Calculated properties

At the HSE06 level, O4 Sr1 Zn3 (I-42m, tetragonal) shows a net magnetic moment of 0.00 μB per formula unit.
At the r²SCAN level, Li3Ni4TiO8 (C2/m) shows a total magnetic moment per formula unit of 3.00 μB.
According to r2SCAN+U, BaNi2Cl6 (Fd-3m) has a net magnetic moment of 0.00 μB/formula unit.
At the r2SCAN+U level, barium molybdate(VI) (P21/c, monoclinic) shows a total magnetic moment of 0.00 μB/formula unit.
According to r²SCAN, Ca3PbSe4 (R-3m) has a magnetic moment of 0.00 μB per formula unit.
At the LDA (VWN) level, Fe3 Ni2 Pt1 (P4/mmm, tetragonal) (remark: another spin order may be lower) shows a total magnetic moment per formula unit of 9.63 μB.
According to r2SCANh, F6 Nb1 Zn1 (R-3, rhombohedral) (remark: the magnetic order is undecided) has a magnetic moment per formula unit of 0.00 μB.
According to LDA, PuTl3 (Pm-3m) has a net magnetic moment of 0.00 μB/formula unit.
According to r2SCAN+D4, As8 O13 (R-3m, rhombohedral) has a magnetic moment of 0.00 μB/formula unit.
According to r2SCAN+rVV10, In7 Nd1 Pt2 (I4/mmm, tetragonal) (remark: 4f moments left out) has a total magnetic moment of 0.00 μB per formula unit.
According to r²SCAN, Cd2 La4 Na2 O9 (R-3m, rhombohedral) has a total magnetic moment of 0.00 μB/formula unit.
At the r²SCAN level, TiV5N3 (Cm) shows a net magnetic moment per f.u. of 0.00 μ_B.
According to r²SCAN, Be1 Ni3 Si2 V3 (P-62m, hexagonal) has a net magnetic moment of 1.05 μB/formula unit.
According to r²SCAN, O9 Sc1 Sr3 Ti2 (P-3m1, trigonal) has a magnetic moment of 0.99 μB per formula unit.
According to r²SCAN, K3 N1 O3 (I4cm, tetragonal) has a net moment of 0.00 μB/formula unit.
At the r²SCAN level, PbGe2O6 (P-31m) shows a net magnetic moment of 0.00 μB per formula unit.